According to r2SCAN+rVV10, a film of F-43m ScNiSb(110) on Pm-3m CsBr(110) has a work of separation of 0.812 J/m², a shortest distance across of 2.81 Å and an interface dipole of 1.92 eV.
At the r2SCAN+rVV10 level, a film of I4/mmm Ba2HfS4(001) on P63/mmc K3As(0001) shows a work of separation of 0.41 J/m², a shortest distance across of 2.94 Å and an interface dipole of 0.80 eV.
At the r2SCAN+rVV10 level, a film of R-3m Sr3P2O8(01-12) on P21/c TaON(100) shows a work of separation of 0.598 J/m², a shortest distance across of 2.00 Å and an interface dipole of -1.20 eV.
According to r2SCAN+rVV10, a film of Pm-3n Mo3Ga(111) on P21/m V2O5(001) (remark: this method failed a lab check: work of separation) has a work of separation of 3.03 J/m².
At the r2SCAN+rVV10 level, W(110) on Al2SiO5(001) (andalusite structure) (remark: this method failed a lab check: a work of adhesion's change between two substrates) shows a work of separation of 1.37 J/m², a work of adhesion (at most twice the metal's surface energy) of 1.37 J/m² and a contact angle of 131 degrees.
According to r2SCAN+rVV10, Fm-3m ErSb(100) on P63/m Ba4Ta2O9(0001) (remark: this method failed a lab check: work of separation) has a work of separation of 0.21 J/m².
According to r2SCAN+rVV10, a film of Al(001) on Mo2N(001) (anti-anatase type) (remark: this method failed its lab check) has a work of separation of 2.75 J/m², a work of adhesion (at most twice the metal's surface energy) of 2.39 J/m² and a contact angle of 0 degrees.
According to r2SCAN+rVV10, 4H SiC(11-20) on Fm-3m KBr(100) has a work of separation of 0.432 J/m², a shortest distance across of 2.45 Å and an interface dipole of 1.67 eV.
According to r2SCAN+rVV10, a film of P63/mmc Mg(0001) on Imm2 SrSi6N8(010) (remark: this method failed a lab check: work of separation) has a work of separation of 1.71 J/m².
At the r2SCAN+rVV10 level, bilayer ZrTiSe4 (remark: this method failed a lab check: work of separation) shows a work of separation of 0.312 J/m².
According to r2SCAN+rVV10, a film of Fm-3m K2Te(110) on I-42d CuGaSe2(110) has a work of separation of 0.562 J/m², a shortest distance across of 2.69 Å and an interface dipole of -2.25 eV.
According to r2SCAN+rVV10, a film of Fm-3m PbF2(111) on F-43m GaAs(111)A, fit 3 has a work of separation of 0.658 J/m², a shortest distance across of 2.12 Å and an interface dipole of -0.568 eV.
At the r2SCAN+rVV10 level, a film of Fm-3m NbN(100) on P21/c NdCuS2(110) (remark: this method failed a lab check: work of separation) shows a work of separation of 0.902 J/m².
At the r2SCAN+rVV10 level, a film of Fm-3m NaBr(110) on P4/mmm K2PdCl4(201) shows a work of separation of 0.23 J/m², a shortest distance across of 2.77 Å and an interface dipole of 0.18 eV.
According to r2SCAN+rVV10, Fm-3m Ir(100) on Pm-3m FeRh(100) has a work of separation of 5.10 J/m², a shortest distance across of 2.42 Å and a contact potential of 2.13 eV.
According to r2SCAN+rVV10, a film of I4/mcm Co2B(101) on P6222 NbGe2(10-10) has a work of separation of 3.97 J/m², a shortest distance across of 2.29 Å and a contact potential of 0.665 eV.
At the r2SCAN+rVV10 level, R3m MoS2(0001) on P-3m1 Ba3MgNb2O9(0001) shows a work of separation of 0.44 J/m², a shortest distance across of 2.90 Å and an interface dipole of 1.01 eV.
At the r2SCAN+rVV10 level, a film of Fm-3m LaN(100) on F-43m TiNiSn(100) shows a work of separation of 1.51 J/m², a shortest distance across of 1.86 Å and an interface dipole of -1.46 eV.
At the r2SCAN+rVV10 level, a film of P-3m1 HfS2(0001) on P63mc BeO(11-20) shows a work of separation of 0.31 J/m², a shortest distance across of 2.91 Å and an interface dipole of -0.18 eV.
According to r2SCAN+rVV10, a film of NiAl(110) on HfO2(101) (tetragonal zirconia structure) (remark: this method failed a lab check: a work of adhesion's change between two substrates) has a work of separation of 1.01 J/m², a work of adhesion (at most twice the metal's surface energy) of 1.01 J/m² and a contact angle of 120 degrees.
According to r2SCAN+rVV10, a film of P63/mmc Cd(10-10) on I-42d ZnGeP2(101) (remark: this method failed a lab check: work of separation) has a work of separation of 1.08 J/m².
According to r2SCAN+rVV10, a film of Pa-3 PdSb2(100) on P213 CoSi(100) has a work of separation of 1.89 J/m², a shortest distance across of 2.38 Å and a contact potential of 0.27 eV.
According to r2SCAN+rVV10, P63/mmc Ti2GaN(10-10) on Fm-3m NdTe(100) has a work of separation of 0.95 J/m², a shortest distance across of 2.61 Å and a contact potential of 0.82 eV.
According to r2SCAN+rVV10, a film of K(110) on HfO2(110) (polar orthorhombic hafnia structure) (remark: this method failed a lab check: a work of adhesion's change between two substrates) has a work of separation of 0.74 J/m², a work of adhesion (at most twice the metal's surface energy) of 0.26 J/m² and a contact angle of 0 degrees.